compound	symmetry	theory	result
RaTaS$_{3}$	P6$_{3}$/mmc	r2SCAN+rVV10	total magnetic moment 0.00 μB/formula unit
MoVTe4	P-6m2	hybrid DFT (HSE06)	net moment 1.00 μB/formula unit
ScTi$_{2}$N$_{3}$	P-3m1	DFT-PBEsol	magnetic moment 0.00 μB/formula unit
KWO$_{2}$N	P4mm	r2SCAN+rVV10	net magnetic moment 0.00 μB/formula unit